Formula  Space group  Method  Volume of the unit cell (Z = 2) [Å³]
AcAuSn  P6₃mc  r2SCAN+rVV10  171.1